DFT results

crystal & symmetry & case & method & remark & result & measured \\
\hline
Mo$_{6}$VTa$_{2}$ & C2/m & - & r²SCAN & - & electronic DOS at the Fermi energy 0.47 per eV per atom & - \\
Cu$_{3}$CeCs$_{2}$F$_{12}$ & R$\bar{3}$m & - & HSE06 & - & computed VBM–CBM gap 3.25 eV & - \\
ZnFe$_{3}$ & Pm$\bar{3}$m & - & r²SCAN & - & heat of formation 0.01 eV per atom & - \\
Ni$_{4}$Y$_{2}$Ge$_{3}$Si & P$\bar{4}$m2 & neutral Ge antisite on the Ni site (Ge$_\text{Ni}$) (site 1 of 3), 30-atom simulation cell, with respect to the elemental phases & PBEsol & - & defect formation enthalpy ΔH$_{f}$ 0.73 eV & - \\
calcite lutetium borate & - & - & r²SCAN & - & largest principal value of the r2SCAN BTE lattice thermal conductivity tensor at 300 K 9.43 W m⁻¹ K⁻¹; relative increase in r²SCAN κ$_{lat}$ at T = 300 K on removing phonon-isotope scattering 1.41 % & - \\
Cd$_{2}$TeSe & I$\bar{4}$2d & - & r2SCAN+rVV10 & - & density ρ 5.71 g/cm^3; formation energy ΔE$_{cp}$ relative to the most competing phases 7 meV atom⁻¹; E$_{coh}$ per atom 2.57 eV per atom & - \\
ZnCd$_{2}$S$_{3}$ & Imm2 & - & PBEsol, with HSE06's band energies & - & hole momentum relaxation time 18 fs; absolute value of the Seebeck coefficient S at p = 10¹⁸ cm⁻³ (p-type, same model) 500 μV/K; HSE06 valence-band density-of-states mass 1.01 mₑ; hole mobility weighted by the density-of-states effective mass to the power 3/2 34 cm² V⁻¹ s⁻¹ & - \\
Rh & R-3m & (0001) surface, 6.5 Å film & HSE06 & doubtful & vacuum work function 4.85 eV & Rh (phase not stated): work function = 4.8 eV (polycrystal, from Richardson plot, thermionic emission) \\